Simulation summary

At the r²SCAN level, Ni5Zn2B2 in Cmce shows an interband ε2 (3 eV) of 12 and an interband ε2 (5 eV) of 10.
At the r²SCAN level, hexagonal YZn$_{5}$ in P6/mmm, No. 191 shows an interband ε2 (0.5 eV) of 55, an interband ε2 (0.75 eV) of 35, an interband ε2 (1 eV) of 31, an interband ε2 (1.25 eV) of 34, an interband ε2 (1.5 eV) of 30 and an interband ε2 (2 eV) of 15.
At the r²SCAN level, tetragonal BaLa$_{2}$MgCo in P4/mmm, No. 123 shows an interband ε2 (0.5 eV) of 47, an interband ε2 (0.75 eV) of 41, an interband ε2 (1 eV) of 31, an interband ε2 (1.25 eV) of 35, an interband ε2 (1.5 eV) of 28 and an interband ε2 (2 eV) of 15.
At the r²SCAN level, Mg3RuPd2In3 in P-62m shows an interband ε2 (0.5 eV) of 128, an interband ε2 (0.75 eV) of 68, an interband ε2 (1 eV) of 39, an interband ε2 (1.25 eV) of 24, an interband ε2 (1.5 eV) of 21 and an interband ε2 (2 eV) of 15.
At the r²SCAN level, orthorhombic YbPt in Pnma, No. 62 shows an interband ε2 (0.5 eV) of 55, an interband ε2 (0.75 eV) of 32, an interband ε2 (1 eV) of 30, an interband ε2 (1.25 eV) of 26, an interband ε2 (1.5 eV) of 19 and an interband ε2 (2 eV) of 21.
According to r²SCAN, Mg2IrAl3 in P63/mmc has an interband ε2 (0.5 eV) of 58, an interband ε2 (0.75 eV) of 42, an interband ε2 (1 eV) of 28, an interband ε2 (1.25 eV) of 20, an interband ε2 (1.5 eV) of 18 and an interband ε2 (2 eV) of 18.
According to r²SCAN, TiCu2Au in F-43m has an interband ε2 (3 eV) of 13 and an interband ε2 (5 eV) of 7.4.
At the r²SCAN level, YNiRh2B in P4/mmm shows an interband ε2 (0.5 eV) of 7.6, an interband ε2 (0.75 eV) of 18, an interband ε2 (1 eV) of 22, an interband ε2 (1.25 eV) of 31, an interband ε2 (1.5 eV) of 32 and an interband ε2 (2 eV) of 35.